First-principles data

Crystal & Symmetry & Case & Method & Remark & Result \\
\hline
CuZn$_2$GaS$_4$ & I-42m & neutral V$_{\mathrm{Zn}}$ defect, Zn-rich & r2SCAN meta-GGA & - & ΔE$_f$ without atomic relaxation 3.37 eV \\
Nb$_3$Ru$_3$Pd$_2$ & Pmmm & - & r2SCAN meta-GGA & - & electronic DOS at the Fermi energy 0.78 per eV per atom \\
ScAlN$_2$(100) [Pmc2$_1$] [wurtzite (11-20)]/TiO$_2$(101) [I4$_1$/amd] & - & - & r2SCAN+rVV10 & - & W$_{sep}$ 1.45 J m-2; shortest nearest-neighbor distance across the interface 1.79 angstrom; interface dipole -1.85 eV \\
GdNbO4 & I41/a & - & r2SCAN meta-GGA & - & maximum spin magnetic moment on a single atom 6.750 μB \\
Ba$_3$Cr$_2$ZrO$_9$ & C2 & - & HSE06 hybrid DFT & - & maximum absolute site-projected moment within Cr spheres 1.68 μB \\
PbSn3Te4 & Cmmm & neutral Te vacancy, site 4i at 0 0.25 0, Te-rich & r2SCAN+rVV10 & - & energy of formation 2.10 eV \\
AgUSe$_3$ & R-3 & - & r2SCAN+rVV10 & - & net spin moment 0.00 μ_B/atom \\
TiPd3Zn2 & P-3m1 & - & r2SCAN meta-GGA & the magnetic order is undecided & largest site-resolved magnetic moment 0.18 μB; net magnetization 0.00 T; magnitude of the spin polarisation of the Fermi-level density of states 0.00 %; energetic preference for ferromagnetism over the lowest-lying alternative ordering 0.0 meV per magnetic atom \\
Bi$_2$SnSe$_4$ & R-3m & - & r2SCAN+rVV10 & - & in-plane (ab) hole effective mass 0.41 m0; c-axis hole mass m$_h$,c 0.33 m0 \\
ordered Cd$_{0.5}$Zn$_{0.5}$GeP$_2$ & I-4 & V$_{\mathrm{Cd}}$ defect & HSE06 hybrid DFT & - & trap level E$_t$ − E$_v$ (+2/+1) 0.36 eV; trap depth E$_c$ − E$_t$ (+2/+1) 1.49 eV \\
Hf3Au2Ga4 & C2/m & - & r2SCAN meta-GGA & - & σ$_{abs}$/V for a small spherical nanoparticle in water at λ = 400–700 nm 12 μm²/μm³; σ$_{abs}$/V for a small spherical nanoparticle in water at λ = 700–1350 nm 4.5 μm²/μm³ \\
Rb$_2$AgPS$_4$(100) surface & P-1 & 11.5 Å film & r2SCAN meta-GGA & - & CBM depth below vacuum 1.52 eV \\
La$_3$Pd$_8$Zn$_3$ & C2/m & - & r2SCAN meta-GGA & - & resistivity × MFP, worst axis 23.1 ×10⁻¹⁶ Ω m² \\
Ag$_8$GaAl$_2$(51-1) surface & C2/m & - & r2SCAN meta-GGA & - & r2SCAN molecular adsorption energy of H$_2$O -0.45 eV \\
ML ZrSe$_2$ supported on Nb$_2$CS$_2$ & - & - & r2SCAN+rVV10 & - & work of separation without relaxation 0.278 J m-2; vertical distance between the monolayer and the surface 3.29 angstrom; contact work function 5.79 eV; vacuum level (VL) shift due to the added sheet -0.0865 eV \\
Li$_2$NiO$_3$ & C2/m & temperature: 600, carriers: holes, doping: 19 & AMSET, without screening, in r2SCAN+U with spin-orbit coupling & - & hole mobility at 600 K (AMSET) 1 cm²/(V s); AMSET-predicted Seebeck coefficient α at n$_h$ = 10¹⁹ cm⁻³ and T = 600 K 546 uV/K; maximum p-type power factor at 600 K from AMSET 3.5 μW/(cm K²) \\